DFT results

1. glassy Co–Fe–B (75 at.% Co, 10 at.% Fe and 15 at.% B): r²SCAN (remark: a learned potential made the glass) vibrational entropy at 300 K 3.19 k_B per atom, zero-point energy 45.3 meV/atom
2. orthorhombic CoMo3 (space group Immm, #71), [001] axis strained uniaxially by +1%: PBEsol+DMFT electronic heat capacity coefficient γ 26.324 mJ/(mol K²)
3. monoclinic Ba2Au2Al (space group C2/m, #12): r²SCAN energy above hull 68 meV/atom, cohesive energy 3.57 eV/atom, states at Fermi level 0.60 per eV per atom, unenhanced Sommerfeld coefficient 7.10 mJ/(mol K²), density 7.56 g/cm³, formation energy with spin-orbit coupling -0.683 eV/atom
4. orthorhombic MnCu3Au4 (space group Pmma, #51): r²SCAN energy above hull 20 meV/atom, cohesive energy 3.70 eV/atom, states at Fermi level 0.28 per eV per atom, unenhanced Sommerfeld coefficient 5.28 mJ/(mol K²), density 14.31 g/cm³, formation energy with spin-orbit coupling -0.138 eV/atom
5. SrSc4Al5 (space group P4/mmm): r²SCAN energy above hull 65 meV/atom, cohesive energy 3.97 eV/atom, states at Fermi level 0.42 per eV per atom, unenhanced Sommerfeld coefficient 9.9 mJ/(mol K²), density 3.17 g/cm³
6. rhombohedral ThHTeI (space group R3m, #160): r²SCAN+rVV10 isochoric heat capacity (50 K) 39.6 J/(mol K), isochoric heat capacity (100 K) 62.0 J/(mol K), isochoric heat capacity (200 K) 73.2 J/(mol K), isochoric heat capacity (298 K) 80.0 J/(mol K), isochoric heat capacity (600 K) 91.6 J/(mol K), isochoric heat capacity (1000 K) 96.4 J/(mol K)
7. hexagonal Pt2Co3In3 (space group P-62m, #189): PBEsol+DMFT electronic heat capacity coefficient γ 210.32 mJ/(mol K²)
8. rhombohedral Pu2BrF4 (space group R-3m, #166): r²SCAN+U energy above hull 0.0 meV/atom, states at Fermi level 1.04 per eV per atom, unenhanced Sommerfeld coefficient 17.22 mJ/(mol K²), density 8.79 g/cm³, states at Fermi level with spin-orbit coupling 1.20 per eV per atom
9. monoclinic NbPd8Zn2 (space group C2/m, #12): r²SCAN energy above hull 63 meV/atom, cohesive energy 4.23 eV/atom, states at Fermi level 0.58 per eV per atom, unenhanced Sommerfeld coefficient 15.0 mJ/(mol K²), density 10.96 g/cm³
10. cubic IrGa2 (space group Fm-3m, #225): PET-OMAD-S (machine-learned potential) lowest optical phonon at the zone centre (negative if imaginary) 161.5 cm⁻¹, mean linear thermal expansion coefficient at 300 K 5.928 10⁻⁶/K, mean Grüneisen parameter at 300 K 1.043, heat capacity at constant pressure at 300 K 72.30 J/(mol K), entropy at 298.15 K 116.55 J/(mol K)
11. hexagonal Ti2Ir2SiGe (space group P-6m2, #187): PBEsol+DMFT electronic heat capacity coefficient γ 12.558 mJ/(mol K²)
12. monoclinic Y5Nb2O12 (space group C2/m, #12): PBEsol+DMFT electronic heat capacity coefficient γ 4.22 mJ/(mol K²)